DFT (LDA) gives Y3CuSe6 (P-1) a volume of the unit cell (10 atoms) of 232.6 Å³.
r2SCAN+rVV10 predicts that Pt2HgIn3 (Pn-3m) has a volume of the unit cell of 259.4 Å³ and a number of atoms in the cell of 12.
DFT (r2SCAN) predicts that Na3Ho2BiO6 (C2/m) has a volume of the unit cell of 336.5 Å³ and a number of atoms in the cell of 24.
DFT (r2SCAN) gives RuIr5 (Cmmm) a volume of the unit cell (Z = 2) of 168.8 Å³.
DFT (PBEsol) predicts that IrCo3Ag3Cu (P-4m2) has a volume of the unit cell of 107.1 Å³ and a number of atoms in the cell of 8.
PET-OMat-S (machine-learned potential) predicts that WSi (P-6m2) has a volume of the unit cell (2 atoms) of 29.80 Å³.
DFT (PBE) predicts that KNiIn4 (Pmma) has a volume of the unit cell (Z = 2) of 307.7 Å³.
DFT (r2SCAN) gives Ba4Sb2O (I4mm) a volume of the unit cell of 513.8 Å³ and a number of formula units Z of 2.